## MgCu2As2 [P-3m1, trigonal]
r2SCAN+rVV10 results
magnetic moment: 0.00 μB/formula unit

## half-Heusler NbIrGe [F-43m, cubic]
GGA-PBE results
magnetic moment: 0.00 μB/formula unit

## chalcopyrite CdSnP2 [I-42d]
HSE06 results
total magnetic moment: 0.00 μB/formula unit

## SrSc5Ru4 [P4/nmm, tetragonal]
r²SCAN results
total magnetic moment: 0.00 μB per formula unit